DFT results

Crystal & Symmetry & Case & Method & Remark & Result \\
\hline
SrRh$_{2}$Ge$_{2}$ & I4/mmm & - & r2SCAN meta-GGA & - & bulk modulus 90 GPa \\
CsAuS3 & C2/c & - & r2SCAN+rVV10 & - & energy above hull (E$_{hull}$) 0.0 meV/atom; cohesive energy E$_{c}$ 3.34 eV atom⁻¹; ρ 5.03 g/cc; spin-orbit-corrected formation energy per atom -0.571 eV atom⁻¹ \\
BZO & I4/mcm & [100], [001] shear strain component = +4.5% & DD-r2SCANH & - & onset of the high-absorption region (α ≥ 10/μm) 6.076 eV; spectral reflectance at 589 nm 12.31 %; refractive index at 589 nm 2.081; Im(ñ) at 589 nm 0.000; refractive index at 193 nm 2.731; Im(ñ) at 193 nm 0.308 \\
Ba3CaP2N6 & P-3m1 & - & r2SCAN meta-GGA & elastically unstable & elastic stiffness constant C$_{11}$ 168 GPa; elastic stiffness constant C$_{12}$ 55.4 GPa; elastic stiffness constant C$_{13}$ 40.6 GPa; elastic stiffness constant C$_{33}$ 84.4 GPa; elastic stiffness constant C$_{44}$ -26.7 GPa; elastic stiffness constant C$_{14}$ -7.4 GPa \\
La4NS3Cl3 & P63mc & - & r2SCAN meta-GGA & - & max. phonon frequency 505 cm⁻¹; highest Γ-point LO phonon wavenumber 505 cm⁻¹; average phonon frequency ⟨ω⟩ 176 cm⁻¹; first-moment Debye temperature 338 K; largest phonon band gap 120 cm⁻¹; E$_{ZPE}$ 32.8 meV/atom \\
Rb$_{5}$CuO$_{2}$(CO$_{3}$) & Pmm2 & - & r2SCAN shifted to the HSE06 gap & - & calculated onset energy in excess of the band gap E$_{g}$ 0.79 eV; E$_{onset}$ (direct absorption, α = 10/μm) 4.11 eV; α$_{dir}$(589 nm) 0.00 per μm; ideal solar conversion efficiency of a 0.5 micron thick PV cell without phonon-assisted absorption 4.1 % \\
Ga5NAs4 & R3m & - & DFT (PBEsol) & - & average volume per atom 20.3 Å^3/atom \\
TlHgF6 & P-1 & - & r2SCAN+rVV10 & - & separation of the two highest valence bands in the VBM spin channel 0.20 eV \\
Sc4Zn & I4/mmm & (101) surface, 6.4 Å film & HSE12 & - & mean density of states in a window of roughly ±0.2 eV centred on E$_{F}$ 0.492 states/eV per atom \\
Hg$_{6}$BeS$_{2}$Se$_{5}$ & R3m & - & r2SCAN meta-GGA & - & minimum optical phonon frequency ω$_{min}$ at the Γ point (imaginary modes negative) 13.05 cm⁻¹ \\
Y$_{4}$Sc$_{3}$S$_{8}$ & C2/m & - & r2SCAN meta-GGA & - & elastic stiffness constant C$_{11}$ 203 GPa; elastic stiffness constant C$_{12}$ 28.2 GPa; elastic stiffness constant C$_{13}$ 26.7 GPa; elastic stiffness constant C$_{22}$ 203 GPa; elastic stiffness constant C$_{23}$ 26.2 GPa; elastic stiffness constant C$_{33}$ 202 GPa \\
C$_{28}$H$_{16}$Cu$_{2}$FeN$_{12}$ & P$\bar{1}$ & silicon substituting for nitrogen (Si$_{N}$), crystallographic site 2i, (x, y, z) = (0.12, 0.09, 0.86) & HSE06 hybrid DFT & - & (0/-) thermodynamic transition level above the valence band edge 1.71 eV; (0/-) thermodynamic transition level below the conduction band edge 1.01 eV \\
B$_{3}$AsO$_{6}$ & C2 & - & r2SCAN meta-GGA & signs depend on the cell's orientation & r22 Pockels coefficient -0.67 pm/V; r52 Pockels coefficient 0.58 pm/V \\
CoNiZnSn & F-43m & - & r2SCAN+SOC & - & Co orbital moment for magnetization along the a axis 0.058 μB; Ni orbital moment for magnetization along the a axis 0.014 μB \\
I4/mcm TlSe(110) on Cm InGa3N4(010) [wurtzite (11-20)] & - & - & r2SCAN+rVV10 & - & ideal work of separation (W$_{sep}$) 0.482 J/m²; minimum distance across the interface d$_{min}$ 2.49 Å; interface dipole Δ -0.829 eV \\
La$_{3}$YGa$_{4}$ & P4/mmm & - & r2SCAN meta-GGA & - & average QTAIM charge of La 1.19 e; average QTAIM charge of Y 1.48 e; average QTAIM charge of Ga -1.26 e \\